{"formula": "Ga4As3Bi", "sg": "P-43m", "xc": "LDA", "cell volume [Å³]": 196.4, "number of atoms in the cell": 8, "volume per atom [Å³]": 24.55}